First-principles data

r²SCAN+rVV10 predicts that CuMnTe2 [P-4m2] has a Mn quadrupolar coupling magnitude of 4.58 MHz, a highest-frequency Mn NQR line of 1.37 MHz, an EFG tensor eigenvalue Vzz for Te of -1.13 ×10²¹ V/m² and a η of the EFG at Te of 0.56.

DFT (r2SCAN) predicts that orthorhombic scandium zirconium copper silicide (Sc₂ZrCu₄Si₄) [Immm] has a Zr quadrupolar coupling magnitude of 15.8 MHz, a highest-frequency Zr NQR line of 4.74 MHz, an EFG tensor eigenvalue Vzz for Cu of -2.04 ×10²¹ V/m², a η of the EFG at Cu of 0.06, a Cu quadrupolar coupling magnitude of 10.9 MHz and a highest-frequency Cu NQR line of 5.43 MHz.

DFT (r2SCAN) gives Mg3(SO4)2(OH)2 [P43212] a S quadrupolar coupling magnitude of 2.50 MHz and a highest-frequency S NQR line of 1.39 MHz.

r²SCAN+U predicts that CoGa2TeO8 [Cmmm] has a Ga quadrupolar coupling magnitude of 26.6 MHz, a highest-frequency Ga NQR line of 13.5 MHz, an EFG tensor eigenvalue Vzz for Te of 5.84 ×10²¹ V/m² and a η of the EFG at Te of 0.50.